Simulation summary

According to r2SCAN, Y₆SiP₂Se₃ [No. 12] has a resistivity × MFP, worst axis of 27.1 ×10⁻¹⁶ Ω m².